formula & symmetry & system & theory & result \\
\hline
Ca-Cu-In compound Ca₂CuIn₃ & Cm & (201̄) surface & r²SCAN & surface energy 0.62 J/m^2 \\
C₉H₇FO₂S & P1̄ & - & r²SCAN+rVV10 & C 2p orbital occupancy per atom 2.9; band center ε_2p − E_VBM of occupied C states -4.07 eV; H 1s orbital occupancy per atom 0.7; band center ε_1s − E_VBM of occupied H states -5.65 eV; O 2p orbital occupancy per atom 4.8; band center ε_2p − E_VBM of occupied O states -2.86 eV \\